First-principles data

Crystal; Method; Remark; Result
P63mc CdSe(10-10) on Fm-3m SrSe(100); r2SCAN+rVV10; -; "work per unit area to separate the interface into two free surfaces 0.45 J/m2; shortest interatomic distance across the interface 2.74 Å; interfacial dipole energy 1.53 eV"
Ga2AsP (100) (P-4m2) [zincblende (110)] deposited on Ca4Sb2O (001) (I4/mmm); r2SCAN+rVV10; -; "work per unit area to separate the interface into two free surfaces 0.618 J/m2; shortest interatomic distance across the interface 2.76 Å; interfacial dipole energy 1.03 eV"
TaSi2 (10-10) (P6_422) deposited on RbNdSe2 (10-14) (R-3m); r2SCAN+rVV10; this method failed a lab check: work of separation; work per unit area to separate the interface into two free surfaces 1.31 J/m2
Ru (0001)/tetragonal zirconia-structured ZrO2 (001) stack; r2SCAN+rVV10; this method failed a lab check: a work of adhesion's change between two substrates; "reversible work per unit area to separate the interface into two free surfaces 1.66 J/m2; work of adhesion (limited to the metal's work of cohesion) 1.66 J/m2; Young contact angle θ_Y 119 deg"
TiSi2 (111) (Fddd) deposited on Si3N4 (10-10) (P6_3/m); r2SCAN+rVV10; this method failed a lab check: work of separation; work per unit area to separate the interface into two free surfaces 1.97 J/m2
Na3Sb (0001) (P6_3/mmc) deposited on MoO3 (100) (Pnma); r2SCAN+rVV10; -; "work per unit area to separate the interface into two free surfaces 1.00 J/m2; shortest interatomic distance across the interface 2.30 Å; interfacial dipole energy -3.63 eV"
TaN (10-10) (P-6m2) deposited on TaIr3 (100) (Pm-3m); r2SCAN+rVV10; -; "work per unit area to separate the interface into two free surfaces 3.54 J/m2; shortest interatomic distance across the interface 2.03 Å; contact potential difference 0.35 eV"
IrO2 (100) (P4_2/mnm) deposited on LaAlO3 (10-14) (R-3c); r2SCAN+rVV10; this method failed a lab check: work of separation; work per unit area to separate the interface into two free surfaces 3.08 J/m2
MnPt (001) (P4/mmm) deposited on HfTe3 (001) (P2_1/m); r2SCAN+rVV10; -; "work per unit area to separate the interface into two free surfaces 1.61 J/m2; shortest interatomic distance across the interface 2.69 Å; contact potential difference -0.28 eV"
Bi3Se4 (0001) (R-3m) deposited on Nb2AlC (0001) (P6_3/mmc); r2SCAN+rVV10; -; "work per unit area to separate the interface into two free surfaces 1.97 J/m2; shortest interatomic distance across the interface 2.36 Å; contact potential difference 0.25 eV"
Nb3Si (110) (P4_2/n) deposited on Cu (100) (Fm-3m), lattice match 4; r2SCAN+rVV10; -; "work per unit area to separate the interface into two free surfaces 4.04 J/m2; shortest interatomic distance across the interface 2.55 Å; contact potential difference -0.217 eV"
CdSe (110) (F-43m) deposited on InAs (110) (F-43m); r2SCAN+rVV10; -; "work per unit area to separate the interface into two free surfaces 1.14 J/m2; shortest interatomic distance across the interface 2.60 Å; interfacial dipole energy 0.227 eV"